Simulation summary

Task: estimate the HSE06 result for B3Al2As4Sb in R3m.
Answer: formation enthalpy -0.04 eV atom⁻¹

Task: estimate the r2SCAN result for Zr4AgAuN2 in Amm2.
Answer: spectral width of the indefinite-permittivity range 0.00 eV and mean imaginary part of the interband dielectric function from 800 to 2500 nm 35

Q: What does r2SCAN give for Cs5PtAu2 in Pbam?
A: The minimum cesium–platinum bond distance d_min is 3.31 angstrom and the minimum cesium–gold bond distance d_min is 3.69 angstrom.

Task: estimate the r2SCAN result for Ti5Ta2Nb2 in P-1.
Answer: stiffness matrix element C11 205 GPa, stiffness matrix element C12 119 GPa, stiffness matrix element C13 113 GPa, stiffness matrix element C22 179 GPa, stiffness matrix element C23 100 GPa and stiffness matrix element C33 182 GPa

Q: What does r2SCAN with HSE06 band edges give for substitutional Eu on the Ba site in BaAl4O7 in Pnma?
A: The unpaired electron count at charge +1 is 6 and the unpaired electron count at charge 0 is 7.

Task: estimate the PET-OMat-S (machine-learned potential) result for a neutral Y-on-La antisite in La6YS8 in I4/mmm (supercell size: 30 atoms, reference: pure elements).
Answer: formation enthalpy 0.37 eV

Q: What does TPSS give for MgZrIrCo in F-43m (biaxially strained by +3% in the (110) plane, cell otherwise fixed)?
A: The electronic density of states near the Fermi level (within about 0.2 eV) is 0.374 states/eV per atom and the mean Fermi velocity ⟨vF⟩ is 3.151 10⁵ m/s.

Task: estimate the r2SCAN+rVV10 result for a Fm-3m LiI(100)/Cmc2_1 Ag2GeS3(100) stack.
Answer: ideal work of separation 0.226 J/m², closest atomic contact across the interface 2.62 angstrom and interfacial dipole shift -0.338 eV

Task: estimate the r2SCAN result for Nb6Mo5Ga in Immm.
Answer: ratio of absorption cross-section to particle volume for a small sphere suspended in water at wavelengths of 400 to 700 nm 10 μm²/μm³ and ratio of absorption cross-section to particle volume for a small sphere suspended in water at wavelengths of 700 to 1350 nm 3.1 μm²/μm³

Task: estimate the r2SCAN result for a (100) slab of AuSn in Pnma (Au-terminated, with Sn beneath).
Answer: outward displacement of the outermost Au atoms relative to the slab centre -0.21 angstrom

Q: What does HSE06 give for the In 3d5/2 XPS peak of Ba4In6O13 in Iba2?
A: The BE relative to the VBM is 440.53 eV.

Task: estimate the r2SCAN result for Cu2NiSe4 in P-1.
Answer: ωp 3.88 eV, root mean square (RMS) electron velocity on the Fermi surface 4.58 ×10⁵ m/s, λ × ρ0 16.2 ×10⁻¹⁶ Ω m², smallest principal plasma frequency 2.51 eV, max. plasma freq. 5.03 eV and resistivity × MFP along the best axis 10.3 ×10⁻¹⁶ Ω m²

Q: What does r2SCAN+rVV10 give for CuFe2GeC2O4F12 in C2/c?
A: The magnetization allowing for noncollinear spins is 0.17 T and the EFM − E_min (minimum over collinear and non-collinear orders) is 86 meV per magnetic atom.

Task: estimate the r2SCAN result for K2Sn(BO3)2 in R-3m.
Answer: electric field gradient (EFG) Vzz at potassium nuclei 1.61 ×10²¹ V/m², EFG asymmetry parameter η at the K site 0.00, K quadrupolar coupling constant CQ (absolute value) 2.35 MHz, frequency of the uppermost K NQR line 1.17 MHz, electric field gradient (EFG) Vzz at tin nuclei 2.53 ×10²¹ V/m² and EFG asymmetry parameter η at the Sn site 0.00

Task: estimate the r2SCAN result for YNi2GeP in I4mm.
Answer: resistivity–mean free path product along the worst axis 14.9 ×10⁻¹⁶ Ω m²

Q: What does r2SCAN give for ordered K1.5Na0.5OsO4 in P-3m1?
A: The average volume per atom is 16.8 Å3/atom.

Task: estimate the r2SCAN with spin–orbit coupling result for Co2Pd2Pt in Immm.
Answer: orbital magnetic moment of cobalt with spins along the b axis 0.095 μB and local orbital moment on Co for spin quantisation along the c axis 0.083 μB

Q: What does r2SCAN+rVV10 with HSE06 band edges give for O vacancy in C8H7KO2S in P21/c (site 4e at 0.1 0.06 0.66)?
A: The unpaired electron count at charge +2 is 0.00, the unpaired electron count at charge +1 is 1, the unpaired electron count at charge 0 is 0.00 and the unpaired electron count at charge -1 is 1.

Task: estimate the r2SCAN+rVV10 result for the Sb(0001)/1L-MoS2 contact.
Answer: Wad (unrelaxed) 0.267 J/m², interfacial spacing 3.394 angstrom, contact work function 4.228 eV and shift of the vacuum level caused by the 2D overlayer 0.203 eV

Q: What does r2SCAN give for LaRh2Sn in R-3m?
A: The ε2 at 3 eV excluding the intraband (Drude) term is 13 and the ε2 at 5 eV excluding the intraband (Drude) term is 6.1.

Q: What does r2SCAN give for Ta3WCr8 in P3m1?
A: The ratio of absorption cross-section to particle volume for a small sphere suspended in water at wavelengths of 400 to 700 nm is 7.5 μm²/μm³ and the ratio of absorption cross-section to particle volume for a small sphere suspended in water at wavelengths of 700 to 1350 nm is 3.3 μm²/μm³.

Task: estimate the r2SCAN with HSE06 band edges result for the Ni3Mg–a-Al2O3 interface (remark: a learned potential made the glass; doubtful).
Answer: p-SBH 4.73 eV

Q: What does PBEsol give for SnCoGe in F-43m (remark: doubtful)?
A: The mean Fermi velocity ⟨vF⟩ is 5.881 10⁵ m/s.

Task: estimate the RPA@r2SCAN result for Ni2Ga2Al in P-3m1.
Answer: formation enthalpy -0.48 eV atom⁻¹